Formula	Symmetry	Functional	Weight of the conductivity under 0.5 eV by DMFT, as a share of the bands' [%]	Daylight transmittance of a metal's 10 nm film by DMFT [%]	Solar absorptance of a flat surface by DMFT [%]	Absorption coefficient at 5000 nm by DMFT [per μm]	Reflectance at 5000 nm by DMFT [%]	Paramagnet's gap in DMFT's optics [eV]
Ti11O14	C2/m	r²SCAN+DMFT at 600 K with no U on the anions	90	62	29.1	38.7	91	0.0